Computed values

compound; space group; functional; result
K2PdBi2; Cmmm; DFT-r2SCAN; volume of the unit cell (10 atoms) 334.8 Å³
orthorhombic K2 Se4 W1; #62; r2SCAN+rVV10; "unit cell volume 862.7 Å³; number of formula units Z 4; volume per atom 30.81 Å³"
monoclinic B1 Ga1 N1 P1; #12; vdW-DF2; unit cell volume (16 atoms) 248.3 Å³
rhombohedral H1 Rb1 S1; #160; DFT-HSE06; "unit cell volume (hexagonal axes) 245.5 Å³; number of atoms in the cell 9"
orthorhombic Ag3 K1 Se5 Tm2; #63; r2SCAN+rVV10; "volume of the conventional unit cell (44 atoms) 1082 Å³; volume per atom 24.59 Å³"
cubic F6 Ge1 K1 Na1; #216; PET-MAD-S 1.6 (machine-learned potential); cell volume (Z = 4) 530.2 Å³
Ag8CrSb7S8; P1; r2SCAN+rVV10; "unit cell volume 578.9 Å³; number of atoms in the cell 24"
monoclinic Mo1 Pa1 Se16 Ti2 Zr4; #12; r2SCAN+rVV10; "unit cell volume 1201 Å³; number of atoms in the cell 48"
tetragonal Si4 Ta4 Ti3 Zr1; #107; PET-OMat-S (machine-learned potential); "unit cell volume 412.0 Å³; number of formula units Z 2; volume per atom 17.17 Å³"
orthorhombic Nb1 O8 Zr3; #25; MACE-MPA-0 (machine-learned potential); "unit cell volume 137.9 Å³; number of atoms in the cell 12; volume per atom 11.49 Å³"
trigonal O2 Sn1; #152; DFT-PBE; "unit-cell volume 157.3 Å³; number of atoms in the cell 9"
hexagonal Nb1 S4 W1; #187; vdW-DF; volume of the conventional unit cell (Z = 1) 122.8 Å³
pyrite-type NiS₂; #205; r2SCAN+D3; "unit cell volume 180.6 Å³; number of atoms in the cell 12; volume per atom 15.05 Å³"
orthorhombic B1 Ta1; #63; DFT-r2SCAN; "volume of the unit cell (Z = 4) 89.84 Å³; volume per atom 11.23 Å³"
triclinic Br1 Cl2 I3 Y2; #1; HSE06+D3(BJ); "unit cell volume 291.2 Å³; number of formula units Z 1"
tetragonal Fe1 Pt2 Ti1; #123; DFT-r2SCAN; unit cell volume (4 atoms) 57.44 Å³